Simulation summary

Calculations on C4H6O6Zn [P21/c] with r2SCAN+rVV10 yield a 1D u_rms(Zn) at 0 K of 0.048 angstrom, a 1D u_rms(H) at 0 K of 0.131 angstrom, a 1D u_rms(C) at 0 K of 0.060 angstrom and a 1D u_rms(O) at 0 K of 0.066 angstrom.

Calculations on LaRh2B2 [Fddd, no. 70] with r2SCAN yield a ΔEf of -0.76 eV per atom.

Calculations on Y2ZrO5 [C2/c, no. 15] with G0W0@r2SCAN yield a quasi-particle gap from single-shot GW of 5.38 eV.

Calculations on Mg2Cd2ZnSe5 [Imm2, no. 44] with SevenNet-0 (machine-learned potential) yield a polycrystalline shear modulus in the Voigt-Reuss-Hill approximation of 16.56 GPa, a Young's modulus (Voigt–Reuss–Hill average) of 44.48 GPa, a Poisson's ratio (Voigt–Reuss–Hill average) of 0.343, a longitudinal sound speed in the polycrystalline material of 3.947 km/s, a shear sound speed (polycrystalline) of 1.931 km/s and a ΘD (elastic) of 214.1 K.

Calculations on Ba2PdPt [P21/m] with r2SCAN yield an electric field gradient Vzz at Pd of 8.15 ×10²¹ V/m², an EFG asymmetry (Pd) of 0.61, a magnitude of the Pd quadrupole coupling constant of 130 MHz and a position of the highest-frequency peak in the palladium NQR spectrum of 36.7 MHz.

With r2SCAN, we obtain for Y2CuAs [Amm2, no. 38] a 44 component of the elastic stiffness tensor in Voigt notation of 49.2 GPa, a 55 component of the elastic stiffness tensor in Voigt notation of 54.9 GPa and a 66 component of the elastic stiffness tensor in Voigt notation of 77.0 GPa.

Calculations on EuPdGe3 [I4mm, no. 107] with r2SCAN yield a magnitude of the Pd quadrupole coupling constant of 39.5 MHz and a position of the highest-frequency peak in the palladium NQR spectrum of 11.8 MHz.

Calculations on Pd5B2 on Si(001) with r2SCAN with HSE06 band edges (remark: this method failed its lab check) yield an n-SBH of 0.60 eV and a p-SBH of 0.52 eV.

With r2SCAN+SOC, we obtain for valence-band holes in LiOH·H2O [C2/m, no. 12] a thermoelectric power at 300 K and a carrier density of 1e+18 cm⁻³ of 758 μV/K, a thermoelectric power at 300 K and a carrier density of 1e+19 cm⁻³ of 560 μV/K, a thermoelectric power at 300 K and a carrier density of 1e+20 cm⁻³ of 365 μV/K and a thermoelectric power at 300 K and a carrier density of 1e+21 cm⁻³ of 194 μV/K.

Calculations on AgSb5O13 [Cmcm] with r2SCAN shifted to the HSE06 gap yield an index of refraction for a-polarized light (589 nm) of 1.96, a refractive index at 589 nm for light polarized along b of 2.02 and a refractive index n in the crystallographic c direction at λ = 589 nm of 2.02.

With r2SCAN+rVV10, we obtain for PtIr2(NH3)10Cl10 [C2/m, no. 12] an energy above the convex hull of 24 meV per atom, a cohesive energy Ec of 3.51 eV per atom, a ρ of 3.23 g cm⁻³ and a spin-orbit-corrected formation energy per atom of -0.630 eV per atom.

Calculations on LaAlSeS [Pm, no. 6] with LDA (remark: doubtful: it includes the strain energy of another functional's geometry) yield a ΔEf of -1.46 eV per atom.